DFT results

According to MACE-MPA-0 (machine-learned potential), Ni7Si4 in P-6m2 has a unit cell volume (Z = 1) of 127.5 Å³.
According to MS-B86bl, Al3CoCu2Sc3 in P-62m has a unit cell volume (9 atoms) of 148.4 Å³.
According to HSE06, Na2S2Sr in P-3m1 has a unit cell volume (5 atoms) of 123.2 Å³.
At the PBE level, Au3Ba4Tl in Im-3m shows a unit cell volume of 547.0 Å³, a number of atoms in the cell of 16 and a volume per atom of 34.19 Å³.
At the r2SCAN level, lithium aluminate (LiAlO2) in P3m1 shows a unit cell volume (4 atoms) of 40.26 Å³ and a volume per atom of 10.06 Å³.
According to MS0, As5B2Ga3 in Imm2 has a unit cell volume (20 atoms) of 375.1 Å³.
At the HSE06 level, strontium zirconate (SrZrO3) in Imma shows a unit cell volume (20 atoms) of 276.5 Å³.
At the PBE+D3(BJ) level, Hg2SeTe in P-4m2 shows a unit cell volume of 129.4 Å³ and a number of atoms in the cell of 4.
At the LDA level, MoSSe3W in Pmn2_1 shows a unit cell volume of 228.0 Å³ and a number of formula units Z of 2.
At the PET-OMAD-S (machine-learned potential) level, RbAgSc2S4 in P-6m2 shows a unit cell volume of 167.9 Å³ and a number of atoms in the cell of 8.
According to r2SCAN, RbKP3 in Fmmm has a unit cell volume (Z = 8) of 1224 Å³.
According to vdW-DF-C09, CsNaHgSe2 in I-4m2 has a unit cell volume (Z = 2) of 293.8 Å³.
According to r2SCAN, Ba2Cd(HPO4)2(H2PO4)2 in P21/c has a unit cell volume of 672.2 Å³ and a number of atoms in the cell of 58.
At the r2SCAN level, NpOSe in P4/nmm shows a unit cell volume (Z = 2) of 106.3 Å³.
According to r2SCAN, Ge2TaTi2 in P4/mbm has a unit cell volume (10 atoms) of 160.1 Å³.
At the r2SCAN level, Si2TaZr2 in P4/mbm shows a unit cell volume of 176.2 Å³, a number of atoms in the cell of 10 and a volume per atom of 17.62 Å³.
According to BLYP, O6Si2Sn in C222 has a unit cell volume (Z = 2) of 304.0 Å³.
According to r2SCAN+U, LiNbO3-type nickel titanate has a unit cell volume (hexagonal axes) of 303.3 Å³ and a number of formula units Z of 6.
At the HSE06 level, SrTiPt2Al in I-4m2 shows a unit cell volume of 201.9 Å³ and a number of atoms in the cell of 10.
According to PBEsol, As2BaHfO8 in C2/m has a unit cell volume (Z = 2) of 378.5 Å³ and a volume per atom of 15.77 Å³.
According to PET-OMat-S (machine-learned potential), FeNi5Pt2 in P4/mmm has a unit cell volume of 97.49 Å³ and a number of formula units Z of 1.
At the LDA+U level, BiCuO2 in P6_3/mmc shows a unit cell volume (Z = 2) of 132.3 Å³.
According to r2SCAN, Cu12AlGe3 in Im-3m has a unit cell volume (Z = 2) of 394.4 Å³ and a volume per atom of 12.33 Å³.
According to LDA, NbS8W3 in P-6m2 has a unit cell volume of 208.8 Å³ and a number of formula units Z of 1.